Computed values

[DFT-PBEsol] cubic V3Cr (space group Fm-3m): volume per atom = 12.4 Å3/atom
[DFT-r2SCAN] B2 RhAl (space group Pm-3m), at 1.5 GPa: volume per atom = 13.1 Å3/atom
[r2SCAN+rVV10] hexagonal RbLiBeF4 (space group P63): volume per atom = 14.1 Å3/atom
[r2SCAN+rVV10] trigonal K3Li2Th3P4 (space group P-3m1): volume per atom = 29.8 Å3/atom
[PET-OMat-S (machine-learned potential)] tetragonal Pb3HfSn2O9 (space group P4/mmm), at p = 10 GPa: volume per atom = 13.4 Å3/atom
[DFT-PBEsol] Hf4C3N (space group Pm-3m): volume per atom = 12.0 Å3/atom
[DFT-r2SCAN] tetragonal Zr2RuIrSb2 (space group P-4m2): volume per atom = 21.1 Å3/atom
[r2SCAN+U+rVV10] tetragonal MnFe2O2F4 (space group P42/mnm): volume per atom = 11.4 Å3/atom
[EAM (force field)] monoclinic CoAg (space group P2/m): volume per atom = 14.3 Å3/atom
[DFT-PBEsol] tetragonal AlInP2 (space group P-4m2): volume per atom = 22.8 Å3/atom
[DFT-PBEsol] cubic Rb3KH4 (space group Pm-3m): volume per atom = 25.1 Å3/atom
[DFT-PBE] trigonal GaBP2 (space group P3m1): volume per atom = 16.3 Å3/atom
[DFT-PBE] rhombohedral Mg2BiI (space group R-3m): volume per atom = 37.1 Å3/atom
[DFT-PBEsol] tetragonal Y3GaN4 (space group P-4m2): volume per atom = 16.0 Å3/atom
[r2SCAN+rVV10] monoclinic InSiHS (space group P21/m): volume per atom = 24.2 Å3/atom
[DFT-r2SCAN] rhombohedral LiCr2RuO6 (space group R3): volume per atom = 9.7 Å3/atom
[DFT-r2SCAN] tetragonal Na2SrTa2O7 (space group I4mm): volume per atom = 13.3 Å3/atom
[DFT-r2SCAN] tetragonal Pt2CuAl (space group P4/mmm): volume per atom = 13.8 Å3/atom
[DFT (LDA)] trigonal Zn2STe (space group P3m1), at p = 0.5 GPa: volume per atom = 22.5 Å3/atom
[DFT-PBE] rock-salt calcium selenide (space group Fm-3m), +1% (001) biaxial strain: volume per atom = 26.9 Å3/atom
[DFT-r2SCAN] orthorhombic Ce3Co2Ge7 (space group Cmmm): volume per atom = 18.8 Å3/atom
[DFT-PBEsol] tetragonal MgRh4Al3 (space group P4/mmm): volume per atom = 13.5 Å3/atom
[DFT (LDA)] tetragonal ZnCdTe2 (space group P-4m2): volume per atom = 30.0 Å3/atom
[DFT-r2SCAN] tetragonal HfNb2Ge2 (space group P4/mbm): volume per atom = 17.2 Å3/atom